We ran r2SCAN+rVV10 on orthorhombic TiLi<sub>2</sub>Cs<sub>2</sub>Se<sub>4</sub> (C222, No. 21) and found that its C<sub>44</sub> is 13.4 GPa, its C<sub>55</sub> is 11.2 GPa and its C<sub>66</sub> is 13.6 GPa.

When rock-salt YN (Fm-3m, No. 225) (at 300 K) is calculated with r2SCAN, the cubic-to-harmonic force ratio in percent at classical thermal displacements is 11, the percent of heat-carrying phonon scattering due to four-phonon processes is 8 and the percentage of κ<sub>lat</sub> carried by phonon coherences is 1.

We ran r2SCAN+rVV10 on C18H15NO2 (P-1) and found that its energy above hull (E<sub>hull</sub>) is 191 meV/atom, its cohesive energy is 5.22 eV/atom and its crystallographic density D<sub>x</sub> is 1.42 g cm⁻³.

We ran HSE06 on orthorhombic Bi<sub>2</sub>PtKCs (Pmma, No. 51) and found that its computed smallest direct band-gap energy E<sub>g</sub>,dir is 0.46 eV, its computed fundamental gap including spin–orbit effects is 0.57 eV and its computed direct gap E<sub>g</sub>,dir with spin-orbit coupling included is 0.59 eV.